r2SCAN meta-GGA predicts that Ca4Rh3 (C2/c) has an energy above the convex hull of 20 meV atom⁻¹, an energy of cohesion of 3.88 eV atom⁻¹, a N(EF) of 0.66 per eV per atom, a band-structure Sommerfeld coefficient γ_band of 10.92 mJ/(mol K²) and a D_calc of 4.55 g/cm³. r2SCAN meta-GGA predicts that Mg8Au2Sn (Cm) has an energy above the convex hull of 74 meV atom⁻¹, an energy of cohesion of 2.48 eV atom⁻¹, a N(EF) of 0.30 per eV per atom, a band-structure Sommerfeld coefficient γ_band of 7.7 mJ/(mol K²), a D_calc of 5.17 g/cm³ and a formation energy with SOC of -0.325 eV atom⁻¹. r2SCAN meta-GGA predicts that Y5Fe2Au (I4/mcm) has an energy above the convex hull of 85 meV atom⁻¹, an energy of cohesion of 4.36 eV atom⁻¹, a N(EF) of 0.76 per eV per atom, a band-structure Sommerfeld coefficient γ_band of 14.32 mJ/(mol K²), a D_calc of 6.32 g/cm³ and a formation energy with SOC of -0.200 eV atom⁻¹. r2SCAN meta-GGA predicts that monoclinic SrNb2O6 has a vibrational entropy S_vib at T = 50 K of 9.9 J/(mol K), a vibrational entropy S_vib at T = 100 K of 41.4 J/(mol K), a vibrational entropy S_vib at T = 200 K of 113.4 J/(mol K), a vibrational entropy S_vib at T = 298 K of 175.5 J/(mol K), a vibrational entropy S_vib at T = 600 K of 309.6 J/(mol K) and a vibrational entropy S_vib at T = 1000 K of 419.4 J/(mol K). In the lab, it shows a standard entropy of 173.9 J/(mol K) (298.15 K, low-temperature heat capacity). r2SCAN meta-GGA gives La2NiIr4Ge3 (P-4m2) an energy above the convex hull of 28 meV atom⁻¹, an energy of cohesion of 6.02 eV atom⁻¹, a N(EF) of 0.49 per eV per atom, a band-structure Sommerfeld coefficient γ_band of 11.7 mJ/(mol K²), a D_calc of 12.01 g/cm³ and a formation energy with SOC of -0.746 eV atom⁻¹. r2SCAN meta-GGA predicts that NaBiF6 (R-3) has a constant-volume heat capacity at 50 K of 52.0 J/(mol K), a constant-volume heat capacity at 100 K of 100.0 J/(mol K), a constant-volume heat capacity at 200 K of 148.0 J/(mol K), a constant-volume heat capacity at 298 K of 170.4 J/(mol K), a constant-volume heat capacity at 600 K of 191.2 J/(mol K) and a constant-volume heat capacity at 1000 K of 196.0 J/(mol K). r2SCAN meta-GGA gives Pt3Zn2 (P4/mmm) an energy above the convex hull of 22 meV atom⁻¹, an energy of cohesion of 4.50 eV atom⁻¹, a N(EF) of 0.39 per eV per atom, a band-structure Sommerfeld coefficient γ_band of 4.65 mJ/(mol K²), a D_calc of 16.54 g/cm³ and a formation energy with SOC of -0.477 eV atom⁻¹. PBEsol+DMFT predicts that the CaNi4Sb2 (100) surface (P4_2/mnm) (d_slab = 3.8 Å) has a γ of 28.812 mJ/(mol K²). r2SCAN meta-GGA predicts that AcAg2F6 (C2/m) has an energy above the convex hull of 66 meV atom⁻¹, an energy of cohesion of 4.29 eV atom⁻¹, a N(EF) of 0.32 per eV per atom, a band-structure Sommerfeld coefficient γ_band of 6.84 mJ/(mol K²), a D_calc of 6.56 g/cm³ and a formation energy with SOC of -2.670 eV atom⁻¹. PBEsol+DMFT gives Fe6CN2 (P-31m) (pressure: 5 GPa) a γ of 76.050 mJ/(mol K²). PBEsol+DMFT gives Y3CoZn2 (P4/mmm) a γ of 18.558 mJ/(mol K²). PBEsol+DMFT gives IrRh2Co4 (C2/m) a γ of 68.572 mJ/(mol K²). PBEsol+DMFT gives VNi2S6 (C2/m) a γ of 22.338 mJ/(mol K²). r2SCAN meta-GGA gives Y2Cu5Zn12 (R-3m) an energy above the convex hull of 5 meV atom⁻¹, an energy of cohesion of 2.67 eV atom⁻¹, a N(EF) of 0.36 per eV per atom, a band-structure Sommerfeld coefficient γ_band of 16.1 mJ/(mol K²) and a D_calc of 7.58 g/cm³. r2SCAN meta-GGA predicts that Ti4Nb3Mo4 (C2/m) has an energy above the convex hull of 34 meV atom⁻¹, an energy of cohesion of 5.57 eV atom⁻¹, a N(EF) of 1.06 per eV per atom, a band-structure Sommerfeld coefficient γ_band of 27.6 mJ/(mol K²) and a D_calc of 7.79 g/cm³. r2SCAN meta-GGA gives a-Fe41Co28B19P12 (remark: a learned potential made the glass) a S_vib(300 K) of 2.89 k_B per atom and a vibrational zero-point energy of 51.7 meV atom⁻¹. r2SCAN+U predicts that LiNiCo2F8 (Cmmm) has an energy above the convex hull of 16 meV atom⁻¹, a N(EF) of 0.52 per eV per atom, a band-structure Sommerfeld coefficient γ_band of 14.8 mJ/(mol K²) and a D_calc of 4.25 g/cm³. r2SCAN meta-GGA gives LaRu2Ge2 (I4/mmm) an energy above the convex hull of 0.0 meV atom⁻¹, an energy of cohesion of 5.59 eV atom⁻¹, a N(EF) of 0.38 per eV per atom, a band-structure Sommerfeld coefficient γ_band of 4.50 mJ/(mol K²) and a D_calc of 8.58 g/cm³. r2SCAN, quasi-harmonic to first order, at constant pressure, with the electrons' part, if any gives Hf4CO (P21/c) a CP (r²SCAN, T = 300 K) of 132.0 J/(mol K). r2SCAN meta-GGA gives Y2CoRuAl (Imm2) an energy above the convex hull of 37 meV atom⁻¹, an energy of cohesion of 4.97 eV atom⁻¹, a N(EF) of 0.51 per eV per atom, a band-structure Sommerfeld coefficient γ_band of 6.00 mJ/(mol K²) and a D_calc of 6.21 g/cm³. r2SCAN meta-GGA predicts that CmIr3P (I4mm) has an energy above the convex hull of 0.0 meV atom⁻¹, an energy of cohesion of 6.52 eV atom⁻¹, a N(EF) of 0.56 per eV per atom, a band-structure Sommerfeld coefficient γ_band of 1.59 ×10⁻⁴ k_B/K per atom, a D_calc of 16.83 g/cm³ and a net magnetisation of 6.75 μB per formula unit. r2SCAN meta-GGA predicts that YMgAu4Zn2 (R-3m) has an energy above the convex hull of 39 meV atom⁻¹, an energy of cohesion of 3.36 eV atom⁻¹, a N(EF) of 0.37 per eV per atom, a band-structure Sommerfeld coefficient γ_band of 6.88 mJ/(mol K²), a D_calc of 11.69 g/cm³ and a formation energy with SOC of -0.558 eV atom⁻¹. r2SCAN meta-GGA predicts that CaZnAl (C2/m) has an energy above the convex hull of 4 meV atom⁻¹, an energy of cohesion of 2.72 eV atom⁻¹, a N(EF) of 0.44 per eV per atom, a band-structure Sommerfeld coefficient γ_band of 3.15 mJ/(mol K²) and a D_calc of 3.41 g/cm³. r2SCAN+U gives Cu9Ta16O48 (Fmmm) an energy above the convex hull of 5 meV atom⁻¹, a N(EF) of 0.18 per eV per atom, a band-structure Sommerfeld coefficient γ_band of 30.7 mJ/(mol K²), a D_calc of 8.22 g/cm³ and a formation energy with SOC of -2.629 eV atom⁻¹. r2SCAN meta-GGA predicts that Ca5Mg2Zn (Pbam) has an energy above the convex hull of 42 meV atom⁻¹, an energy of cohesion of 1.99 eV atom⁻¹, a N(EF) of 0.82 per eV per atom, a band-structure Sommerfeld coefficient γ_band of 15.44 mJ/(mol K²) and a D_calc of 2.01 g/cm³. r2SCAN meta-GGA gives Ca5Zn4Ga (P4/mmm) an energy above the convex hull of 41 meV atom⁻¹, an energy of cohesion of 2.19 eV atom⁻¹, a N(EF) of 0.57 per eV per atom, a band-structure Sommerfeld coefficient γ_band of 13.4 mJ/(mol K²) and a D_calc of 3.62 g/cm³. r2SCAN, quasi-harmonic to first order, at constant pressure, with the electrons' part, if any predicts that L12 Ni3Ge (Pm-3m) has a CP (r²SCAN, T = 300 K) of 96.0 J/(mol K). PBEsol+DMFT gives ZnNi5 (Cmmm) a γ of 67.32 mJ/(mol K²). PBEsol+DMFT gives NbAu2 (Cmcm) a γ of 4.194 mJ/(mol K²). PBEsol+DMFT gives the TaCo3 (100) surface (I4/mmm) (d_slab = 3.6 Å) a γ of 46.92 mJ/(mol K²). r2SCAN meta-GGA predicts that Hf2ZrNi4Sb4 (I-42m) has a vibrational entropy S_vib at T = 50 K of 30 J/(mol K), a vibrational entropy S_vib at T = 100 K of 113 J/(mol K), a vibrational entropy S_vib at T = 200 K of 261 J/(mol K), a vibrational entropy S_vib at T = 298 K of 361 J/(mol K), a vibrational entropy S_vib at T = 600 K of 547 J/(mol K) and a vibrational entropy S_vib at T = 1000 K of 685 J/(mol K). PET-OMat, harmonic, at constant volume, on a structure that the potential relaxed and DFT didn't gives LaRuSiO5 (C2/c) a constant-volume heat capacity CV at 298 K (MLIP, harmonic approximation) of 146.4 J/(mol K).